DFT results

r2SCAN with HSE06 band edges predicts that a Cl-for-O substitution (Cl_O) in orthorhombic calcium zirconate (4c position, (x, y, z) = (0.46, 0.25, 0.61), growth chemical potentials minimizing the defect's E_form) (remark: further charges may be stable) has a formation energy with the Fermi level at midgap of 0.38 eV.
r2SCAN with HSE06 band edges gives a C-for-O substitution (C_O) in Zr3O3N2 in Cm, no. 8 (lattice site 2a (0.55 0 0.01), growth environment most favourable for its incorporation) (remark: further charges may be stable) a formation energy with the Fermi level at midgap of 3.48 eV.
r2SCAN+rVV10 with HSE06 band edges gives a Se vacancy (V_Se) in indium(III) selenide in Cc, no. 9 (lattice site 4a (0.12 0.42 0.35), growth environment most favourable for its incorporation) a formation energy with the Fermi level at midgap of 0.55 eV.
r2SCAN with HSE06 band edges gives Co on Er's site in KErO2 in R-3m (in the growth that favours it most) (remark: further charges may be stable) a formation energy with the Fermi level at midgap of 1.06 eV.
r2SCAN+rVV10 with HSE06 band edges predicts that antisite S on the Te sublattice (S_Te) in Sb2Te2S in R-3m, no. 166 (growth conditions most conducive to defect formation) has a formation energy with the Fermi level at midgap of 0.27 eV.
r2SCAN with HSE06 band edges predicts that interstitial O in hexagonal La2O3 in P-3m1 (in the growth that favours it most) has a formation energy with the Fermi level at midgap of 0.44 eV.
r2SCAN with HSE06 band edges predicts that Pd on Cu's site in BiCuPdSe3 in P212121 (in the growth that favours it most) has a formation energy with the Fermi level at midgap of 0.82 eV.
r2SCAN with HSE06 band edges gives Sr vacancy in SrB2S4 in P21/c (in the growth that favours it most) a formation energy with the Fermi level at midgap of -0.12 eV.
r2SCAN+rVV10 with HSE06 band edges predicts that N on S's site in GeAsS in Pnna (in the growth that favours it most) has a formation energy with the Fermi level at midgap of 2.57 eV.
r2SCAN+rVV10 with HSE06 band edges predicts that a Br-for-Se substitution (Br_Se) in tetraindium triselenide in Pnnm, no. 58 (Wyckoff site 4g, x = 0.34, y = 0.42, z = 0, growth conditions minimizing the defect's E_form) has a formation energy with the Fermi level at midgap of 0.09 eV.
r2SCAN+rVV10 with HSE06 band edges predicts that Ca vacancy in BaCaZnP2 in Cmc21 (in the growth that favours it most) (remark: further charges may be stable) has a formation energy with the Fermi level at midgap of 1.77 eV.
r2SCAN with HSE06 band edges gives Al on Mg's site in Na4MgTeO6 in C2 (in the growth that favours it most) (remark: further charges may be stable) a formation energy with the Fermi level at midgap of 0.15 eV.
r2SCAN with HSE06 band edges gives a Si vacancy (V_Si) in monoclinic lanthanum oxyorthosilicate (growth conditions most conducive to defect formation) (remark: further charges may be stable) a formation energy with the Fermi level at midgap of 1.21 eV.
r2SCAN+rVV10 with HSE06 band edges predicts that a F-for-Se substitution (F_Se) in GeSeS in P21/c, no. 14 (growth conditions most conducive to defect formation) has a formation energy with the Fermi level at midgap of 1.23 eV.
r2SCAN with HSE06 band edges gives antisite Pd on the Nb sublattice (Pd_Nb) in Nb2Pd3Se8 in Pbam, no. 55 (growth conditions most conducive to defect formation) a formation energy with the Fermi level at midgap of 1.71 eV.
r2SCAN with HSE06 band edges gives the O self-interstitial (O_i) in Pr5Si2O8(SeO3)3F in P-1, no. 2 (growth conditions most conducive to defect formation) (remark: further charges may be stable) a formation energy with the Fermi level at midgap of 1.19 eV.